Computed values

BaAlO3 in Pm-3m
functional: PBEsol
Voigt-Reuss-Hill Poisson ratio ν_VRH: 0.311
polycrystalline P-wave velocity: 6.343 km s⁻¹
speed of sound (shear waves, polycrystal): 3.321 km s⁻¹
θD^el: 484.5 K